Calculated properties

tetragonal lanthanum orthovanadate (I41/amd) / r2SCAN+D3 / total magnetic moment per formula unit: 0.00 μB
defect chalcopyrite zinc indium selenide / HSE06 / total magnetic moment per formula unit: 0.00 μB
monoclinic calcium europium nitride CaEuN2 (C2/m) / r2SCAN+rVV10 / total magnetic moment per formula unit: 0.00 μB
monoclinic calcium rhodium oxide CaRh3O6 (P21/m) / r2SCAN / total magnetic moment per formula unit: 0.00 μB
hexagonal MnSi2CN2 (P63mc) / r2SCAN / total magnetic moment per formula unit: 0.00 μB
rhombohedral cesium copper selenide Cs3CuSe2 (R-3c) / PBE / total magnetic moment per formula unit: 0.00 μB
orthorhombic barium calcium nickel germanide BaCaNi3Ge2 (Pmma) / r2SCAN / total magnetic moment per formula unit: 0.00 μB
orthorhombic magnesium tin oxide MgSn2O5 (Cmcm) / r2SCAN / total magnetic moment per formula unit: 0.00 μB
orthorhombic BaSiN2 (Cmce) / r2SCAN / total magnetic moment per formula unit: 0.00 μB
monoclinic Na2Ge3P3 (C2/m) / r2SCAN+rVV10 / total magnetic moment per formula unit: 0.00 μB
orthorhombic rubidium manganese iron sulfide RbMnFeS3 (C2221) / r2SCAN / total magnetic moment per formula unit: 0.00 μB
cubic lanthanum magnesium zirconium fluoride La6MgZr6F44 (F-43m) / PBE0 / total magnetic moment per formula unit: 0.00 μB
orthorhombic potassium lithium silicide K3LiSi4 (Pnma) / r2SCAN / total magnetic moment per formula unit: 0.00 μB
rhombohedral Hf3WMo(PO4)6 (R3) / r2SCAN+U / total magnetic moment per formula unit: 0.00 μB
TaSF3 (Immm) / r2SCAN+rVV10 / total magnetic moment per formula unit: 0.00 μB
rhombohedral barium iridium oxide Ba3Ir2O9 (R-3c) / r2SCAN / total magnetic moment per formula unit: 0.00 μB
trigonal titanium manganese oxide TiMn2O6 (P-31m) / PBEsol+SOC (remark: not the ground state) / total magnetic moment per formula unit: 6.00 μB
rhombohedral TiReS3Se (R3m) / LDA / total magnetic moment per formula unit: 0.00 μB
orthorhombic Ti2Nb2W2HgBi (Cmcm) / r2SCAN / total magnetic moment per formula unit: 0.00 μB
triclinic silver hafnium titanium oxide Ag2HfTiO5 (P1) / r2SCAN / total magnetic moment per formula unit: 0.00 μB
monoclinic MgCo4(TeO3)4Cl2 (C2/c) / r2SCAN+U+rVV10 / total magnetic moment per formula unit: 0.00 μB
monoclinic lead vanadium oxide Pb2V3O9 (Cc) / r2SCAN+U / total magnetic moment per formula unit: 0.00 μB
Sr3WTe5 (P2/m) / r2SCAN / total magnetic moment per formula unit: 0.00 μB
L12 CrPt3 (Pm-3m) / vdW-DF-cx / total magnetic moment per formula unit: 2.66 μB